crystal & space group & method & result \\
\hline
ordered Sr0.25Ca0.75Ag & P3m1 & r2SCAN & conventional cell volume 261.2 Å³; number of atoms in the cell 8 \\
calcium yttrium iron oxide CaY2FeO6 & R-3 & PBEsol & conventional cell volume (hexagonal axes, 30 atoms) 363.7 Å³; volume per atom 12.12 Å³ \\
Cs1 F1 Ge1 O3 Pb1 & P-6m2 & PBEsol & conventional cell volume 145.3 Å³; number of atoms in the cell 7 \\
Zn3Al intermetallic & I4/mmm & PBEsol & conventional cell volume 118.1 Å³; number of atoms in the cell 8 \\
SrBa2As2 & P-3m1 & LDA & conventional cell volume 169.6 Å³; number of atoms in the cell 5 \\
P1 Sb1 Sn1 Zn1 & Pmm2 & PET-OMat-S (machine-learned potential) & conventional cell volume 111.1 Å³; number of atoms in the cell 4 \\
NaH & Fm-3m & r2SCAN+rVV10 & conventional cell volume (8 atoms) 107.7 Å³ \\
WMo2ReS8 & Cm & PBE+D3(BJ) & conventional cell volume 413.3 Å³; number of formula units Z 2 \\
platinum digermanide & Fm-3m & r2SCAN & conventional cell volume 217.6 Å³; number of atoms in the cell 12 \\
rubidium potassium sodium sulfide RbK3Na4S4 & I4mm & PBEsol & conventional cell volume (24 atoms) 620.1 Å³ \\
lanthanum yttrium oxide LaY3O6 & R3 & CHGNet 0.3.0 (machine-learned potential) & conventional cell volume (hexagonal axes, Z = 3) 468.4 Å³ \\
copper nickel telluride CuNi2Te2 & Pmm2 & r2SCAN & conventional cell volume (5 atoms) 88.50 Å³ \\